Calculated properties

PrErH2Cl4 (P-6m2), V_Cl defect, 2h site at (1/3, 2/3, 0.37), chemical potentials set by the decomposition phases; r2SCAN+rVV10 with HSE06 band edges (remark: further charges may be stable); formation energy with Fermi level at valence band top (charge +1): -2.00 eV; formation energy with Fermi level at valence band top (charge 0): 1.32 eV; formation energy with Fermi level at valence band top (charge -1): 5.98 eV
La6Mg23Sb (Fm-3m), (110) surface plane, half a layer of Mg termination above La2Mg11Sb; r²SCAN; work function: 3.63 eV